DFT results

At the PBEsol with the coupling to phonons level, SrAlSi (P6_3/mmc) shows a Sommerfeld coefficient of 4.98 mJ/(mol K²). Experimentally, SrAlSi (phase not stated) has a Sommerfeld coefficient of 5.4 mJ/(mol K²).
At the PET-MAD, harmonic (on a structure that the potential relaxed and DFT didn't) level, KCu4Se4 (Cmmm) (element: Cu) shows a MLIP ratio of the top to the bottom of the first phonon gap (1 if gapless) of 1.08, a vibrational zero-point energy calculated with a machine learning force field of 23.5 meV per atom, a S_vib (298 K, MLIP) of 370.8 J/(mol K), a harmonic heat capacity at 298 K by a learned potential of 216.0 J/(mol K), a centroid of the Cu partial VDOS from a machine-learned force field (MLFF) of 132 cm⁻¹ and an rms displacement of Cu along one axis at 298 K from a machine-learned potential of 0.144 Å.
According to GGA-PBEsol, TaTiC2 (P4/mmm) has an entropy at 298.15 K of 64.48 J/(mol K).
According to GGA-PBEsol, LiGaGe (F-43m) has a frequency of the lowest Γ-point optical mode (negative values denote imaginary frequencies) of 216.5 cm⁻¹, an average linear thermal expansion coefficient at 300 K of 17.07 ppm/°C, an average Grüneisen parameter at 300 K of 1.307, a C_p at 300 K of 69.51 J/(mol K) and an entropy at 298.15 K of 88.17 J/(mol K).